According to r²SCAN, SnNi3 in P63/mmc has a nearest neighbours (Ni–Ni) of 2.51 Å and a nearest neighbours (Ni–Sn) of 2.62 Å.
According to r2SCAN+rVV10, ZnSrBr4 in I41/a has a nearest neighbours (Zn–Br) of 2.42 Å and a nearest neighbours (Sr–Br) of 3.11 Å.
At the r²SCAN level, Ru3NiY2 in R-3m shows a nearest neighbours (Ru–Ru) of 2.61 Å, a nearest neighbours (Ni–Ru) of 2.64 Å and a nearest neighbours (Y–Ru) of 3.06 Å.
According to r²SCAN, Ga9Ni2Sr in P6/mmm has a nearest neighbours (Ni–Ga) of 2.27 Å and a nearest neighbours (Sr–Ga) of 3.45 Å.